First-principles data

SrAu11Ga in C2/m, (110) surface | r2SCAN meta-GGA | COOH adsorption energy using the regularized-restored SCAN (r²SCAN) functional -1.45 eV | HCOO adsorption energy using the regularized-restored SCAN (r²SCAN) functional -1.81 eV | E_ads(COOH) − E_ads(HCOO) (r2SCAN) 0.363 eV